Computed values

* Sr2HfSnO6 in Fm-3m: DFT (PBEsol) unit cell volume 543.9 Å³, number of atoms in the cell 40, volume per atom 13.60 Å³
* Cd5ZnP2As2 in Cmmm: DFT (PBEsol) unit cell volume 462.7 Å³, number of atoms in the cell 20
* Sr4In2C in I41/amd: DFT (PBEsol) unit cell volume 865.0 Å³, number of formula units Z 4, volume per atom 30.89 Å³
* NbP2 in C2/m: HSE06 hybrid DFT unit cell volume 188.8 Å³, number of formula units Z 4
* NiIrSi2 in Pmm2: r2SCAN meta-GGA unit cell volume 49.88 Å³, number of atoms in the cell 4, volume per atom 12.47 Å³
* Cd2PtSn in Cmc21: DFT (PBEsol) unit cell volume 327.1 Å³, number of atoms in the cell 16
* Ti3IrSi4 in Pm: DFT-LDA unit cell volume 111.1 Å³, number of formula units Z 1
* Mg2HfGeO6 in R3: DFT (PBE) unit cell volume (hexagonal axes, Z = 3) 327.5 Å³
* TiNb2Si2 in P4/mbm: r2SCAN meta-GGA unit cell volume 155.3 Å³, number of formula units Z 2
* TiVC2 in P4/mmm: RPBE unit cell volume (Z = 1) 39.05 Å³
* MnFePtNi in Pmmm: DFT (PBE) unit cell volume (Z = 1) 52.54 Å³, volume per atom 13.13 Å³
* NaMo2O4 in Pm: DFT (PBEsol) unit cell volume 83.16 Å³, number of formula units Z 1, volume per atom 11.88 Å³
* Ir4MgZnAl2 in I4/mmm: DFT-LDA unit cell volume (16 atoms) 212.5 Å³, volume per atom 13.28 Å³
* LaAu in Pm-3m: DFT (PBEsol) unit cell volume (Z = 1) 51.18 Å³
* AuBr in P42/ncm: r2SCAN+D3(BJ) unit cell volume 219.9 Å³, number of formula units Z 4
* MgHfZr2N4 in P63/mmc: r2SCAN meta-GGA unit cell volume 185.9 Å³, number of atoms in the cell 16